First-principles data

MnAl2Sb2Te (space group P3m1)
functional: r2SCAN+rVV10
volume of the unit cell (Z = 2): 356.8 Å³

Li2PNbS6 (space group R3)
functional: PBE
volume of the unit cell (hexagonal axes, Z = 3): 674.2 Å³